Q: What does rev-vdW-DF2 give for MnHgCd2S4 in R3m, No. 160 (remark: not the ground state)?
A: The magnetic moment is 5.00 μB per formula unit.

Q: What does DFT (r2SCAN) give for MgCd2As2 in P-3m1?
A: The magnetic moment is 0.00 μB per formula unit.

Task: estimate the DFT-PBEsol result for GaCrV2O6 in R3, No. 146 (remark: other calculations of this phase find no net moment).
Answer: magnetic moment 1.0 μB per formula unit

Task: estimate the DFT (r2SCAN) result for PtLa2Ge6 in Cm, No. 8.
Answer: magnetic moment 0.00 μB per formula unit